We ran r2SCAN+U and HSE06 on Sr2La2Cr3MoO12 (C2/m) and found that its strongest infrared line is 585 cm-1, its strongest infrared line's intensity is 3460 km/mol, its total infrared intensity is 23515 km/mol and its highest polar longitudinal frequency is 784 cm-1.

When Sr<sub>2</sub>Ca<sub>2</sub>Bi<sub>2</sub>S (I4/mmm, tetragonal) is calculated with r2SCAN+rVV10 and r2SCAN, the strongest infrared line is 403 cm-1, the strongest infrared line's intensity is 792 km/mol, the total infrared intensity is 2409 km/mol and the highest polar longitudinal frequency is 415 cm-1.

When YNbIr<sub>2</sub>Sb<sub>2</sub> (Pmn2<sub>1</sub>, orthorhombic) is calculated with DFT-r2SCAN, the strongest infrared line is 183 cm-1, the strongest infrared line's intensity is 254 km/mol, the total infrared intensity is 1492 km/mol and the highest polar longitudinal frequency is 255 cm-1.

When Gd<sub>3</sub>InO<sub>6</sub> (R-3, rhombohedral) is calculated with DFT-PBEsol, the strongest infrared line is 316 cm-1, the strongest infrared line's intensity is 1880 km/mol, the total infrared intensity is 7908 km/mol and the highest polar longitudinal frequency is 583 cm-1.

We ran DFT-r2SCAN on CaY<sub>2</sub>O<sub>4</sub> (Cmcm, orthorhombic) and found that its strongest infrared line is 275 cm-1, its strongest infrared line's intensity is 2071 km/mol, its total infrared intensity is 5978 km/mol and its highest polar longitudinal frequency is 615 cm-1.

When In<sub>2</sub>Te<sub>3</sub> (Imm2, orthorhombic) is calculated with r2SCAN+rVV10 and r2SCAN, the strongest infrared line is 138 cm-1, the strongest infrared line's intensity is 235 km/mol, the total infrared intensity is 694 km/mol and the highest polar longitudinal frequency is 197 cm-1.

When NaSmSe2 (R-3m) is calculated with r2SCAN+rVV10 and r2SCAN, the strongest infrared line is 144 cm-1, the strongest infrared line's intensity is 552 km/mol, the total infrared intensity is 959 km/mol and the highest polar longitudinal frequency is 219 cm-1.

When Ag<sub>3</sub>AuS<sub>2</sub> (R32, rhombohedral) is calculated with DFT-r2SCAN, the strongest infrared line is 341 cm-1, the strongest infrared line's intensity is 192 km/mol, the total infrared intensity is 535 km/mol and the highest polar longitudinal frequency is 353 cm-1.